HfNi₂Sn₂ (P4/nmm) / DFT (r2SCAN) / tin 5p occupation number per atom: 3.0 / EF-referenced center of mass of the occupied Sn 5p partial DOS: -3.75 eV
Y₂Fe₂Rh₃B₄ (Fmmm) / DFT (r2SCAN) / yttrium 4d occupation number per atom: 1.9 / EF-referenced center of mass of the occupied Y 4d partial DOS: -2.93 eV / iron 3d occupation number per atom: 6.7 / EF-referenced center of mass of the occupied Fe 3d partial DOS: -2.78 eV / rhodium 4d occupation number per atom: 8.2 / EF-referenced center of mass of the occupied Rh 4d partial DOS: -3.88 eV
Ta3VC2As2 (P3m1) / DFT (r2SCAN) / arsenic 4s occupation number per atom: 1.5 / EF-referenced center of mass of the occupied As 4s partial DOS: -12.25 eV / arsenic 4p occupation number per atom: 3.7 / EF-referenced center of mass of the occupied As 4p partial DOS: -4.35 eV
Ba₃Cr(BO₃)₃ (R-3) / r²SCAN+U / oxygen 2p occupation number per atom: 5.1 / normalized first moment of the occupied O 2p projected density of states about the VBM: -3.03 eV